Simulation summary

When ordered GaTe0.5Se0.5 in R3m (-2.25% biaxial strain in the (0001) plane, other dimensions held) is calculated with PBEsol+D3, the energy difference ΔE with respect to the unstrained lattice is 9.523 meV/atom and the mean biaxial stress (tension positive) is -2.686 GPa.